Calculated properties

According to MACE-MPA-0+D3(BJ) (machine-learned potential), BaHfSb$_2$O$_8$ [C2/m] (+0.75% biaxial strain in the (001) plane) has a volume of 17 Å3/atom. According to PET-OMat-S (machine-learned potential), Ba$_2$PbS$_3$ [P$\bar{3}$m1] (P3m1 order with 17% unlike pairs) has a volume of 31 Å3/atom. According to r2SCAN, K$_2$Ta$_3$S$_6$ [P6$_3$/mcm] has a volume of 21 Å3/atom. At the PBEsol level, TaNbCo3Ru [P2/c] (2 + 2 superlattice) shows a volume of 13 Å3/atom.